crystal  symmetry  case  theory  result  observed
trigonal Cs2PbF6  P-3m1  -  r2SCAN+rVV10  density 5.67 g/cm³; energy above competing phases -64 meV/atom; cohesive energy 3.81 eV/atom  -
tetragonal TiHg  P4/mmm  -  DFT (PBE)  density 10.91 g/cm³; energy above competing phases 42 meV/atom; cohesive energy 2.76 eV/atom; states at Fermi level 0.74 per eV per atom  -
RbScTa2O7  I-4m2  -  r2SCAN meta-GGA  density 6.98 g/cm³; energy above competing phases 56 meV/atom; cohesive energy 6.83 eV/atom  -
monoclinic Cs4C29  P2/m  -  DFT (PBEsol)  density 3.21 g/cm³; states at Fermi level 0.23 per eV per atom  -
monoclinic Nd4Ni5Ga3  Pm  -  DFT (PBE)  density 7.84 g/cm³; energy above competing phases 33 meV/atom; states at Fermi level 0.69 per eV per atom  -
hexagonal Ta2SeS3  P-6m2  -  r2SCAN+rVV10  density 7.36 g/cm³; energy above competing phases 8 meV/atom; cohesive energy 5.90 eV/atom; states at Fermi level 0.57 per eV per atom  -
La2C2I  P-1  -  r2SCAN meta-GGA  density 5.87 g/cm³; energy above competing phases 34 meV/atom; cohesive energy 5.74 eV/atom; states at Fermi level 0.41 per eV per atom  -
RbBiIn2O6  R-3  -  r2SCAN meta-GGA  density 5.45 g/cm³; energy above competing phases 37 meV/atom; cohesive energy 4.01 eV/atom  -
Pd2ZnH2  I4/mmm  -  DFT (PBE)  density 9.11 g/cm³; energy above competing phases 65 meV/atom; cohesive energy 2.82 eV/atom; states at Fermi level 0.20 per eV per atom  -
orthorhombic NaTa2NbO6  Immm  NM calculation  r2SCAN meta-GGA  density 8.02 g/cm³; cohesive energy 6.84 eV/atom; states at Fermi level 0.054 per eV per atom  -
orthorhombic YIrGa  Pnma  -  r2SCAN meta-GGA  density 10.25 g/cm³; cohesive energy 5.64 eV/atom; states at Fermi level 0.54 per eV per atom  -
hexagonal Rb2LiAlF6  P63mc  -  r2SCAN+rVV10  density 4.00 g/cm³; energy above competing phases 7 meV/atom; cohesive energy 4.74 eV/atom  -
rhombohedral SrYPd2  R3  -  DFT-LDA  density 6.89 g/cm³; states at Fermi level 0.44 per eV per atom  -
trigonal RhAg  P3m1  -  DFT (PBEsol)  density 11.66 g/cm³; mean distance to the nearest neighbour 2.676 Å; lattice constant a 2.746 Å; lattice constant c 9.189 Å; mean distance from the Ag site to its 12 nearest neighbours 2.805 Å  -
cubic Cs4NaI3  Pm-3m  -  DFT (PBE)  density 3.02 g/cm³; cohesive energy 2.10 eV/atom  -
hexagonal CuAl  P-6m2  -  DFT (PBEsol)  density 5.668 g/cm³; mean distance to the nearest neighbour 2.564 Å; lattice constant a 2.761 Å; lattice constant c 4.017 Å; mean distance from the Cu site to its 12 nearest neighbours 2.663 Å  CuAl (η, C2/m): density = 5.31 g/cm³
MnVO3F3  R3  -  r2SCAN+U  density 3.98 g/cm³; energy above competing phases 34 meV/atom  -
Rh3Pt2Ge3  Pbam  no spin  r2SCAN meta-GGA  density 12.75 g/cm³; cohesive energy 5.31 eV/atom; states at Fermi level 0.31 per eV per atom  -
hexagonal WRuAl  P-62m  -  DFT (PBE)  density 11.40 g/cm³; mean distance to the nearest neighbour 2.499 Å; lattice constant a 6.224 Å; lattice constant c 4.061 Å; mean distance from Al to its 3 nearest neighbours 2.438 Å  -
shandite Co3InSnS2  -  -  r2SCAN meta-GGA  density 7.32 g/cm³; cohesive energy 4.01 eV/atom  -
monoclinic Cu3Si2Te2O13  P2/m  -  r2SCAN+D4  density 3.57 g/cm³; energy above competing phases 84 meV/atom  -
tetragonal BaInO2F  P4/mmm  -  r2SCAN meta-GGA  density 6.56 g/cm³; energy above competing phases 120 meV/atom; cohesive energy 4.85 eV/atom  -
CaCuZnP2  P3m1  -  r2SCAN+rVV10  density 4.28 g/cm³; energy above competing phases 73 meV/atom; cohesive energy 3.71 eV/atom; states at Fermi level 0.37 per eV per atom  -
LiFe2F6  P321  -  r2SCAN meta-GGA  density 3.86 g/cm³; energy above competing phases 32 meV/atom; cohesive energy 4.47 eV/atom; states at Fermi level 0.42 per eV per atom  -
tetragonal CsRbCl  P4/nmm  -  r2SCAN+rVV10  density 2.50 g/cm³; energy above competing phases 65 meV/atom; cohesive energy 2.47 eV/atom; states at Fermi level 0.34 per eV per atom  -
orthorhombic CrTiO4  Cmmm  -  r2SCAN+U  density 4.51 g/cm³; energy above competing phases 52 meV/atom; states at Fermi level 0.09 per eV per atom  -
hexagonal SrRhPb3  P-6m2  -  DFT (PBEsol)  density 9.54 g/cm³; states at Fermi level 0.76 per eV per atom  -
rhombohedral Ba3Sc4O9  R-3m  -  r2SCAN meta-GGA  density 5.30 g/cm³; energy above competing phases -14 meV/atom; cohesive energy 6.51 eV/atom  -
cubic SmCd3  Pm-3m  -  r2SCAN meta-GGA  density 8.23 g/cm³; energy above competing phases 73 meV/atom; states at Fermi level 0.90 per eV per atom  -
orthorhombic Sn2(PO4)Cl  Ama2  -  r2SCAN+rVV10  density 4.41 g/cm³; energy above competing phases -14 meV/atom; cohesive energy 4.79 eV/atom  -
tetragonal LiTiVO4  P4122  -  r2SCAN meta-GGA  density 3.92 g/cm³; energy above competing phases 2 meV/atom; cohesive energy 6.08 eV/atom  -
PbTaSe2  P-6m2  -  r2SCAN meta-GGA  density 9.68 g/cm³; cohesive energy 4.65 eV/atom; states at Fermi level 0.375 per eV per atom  -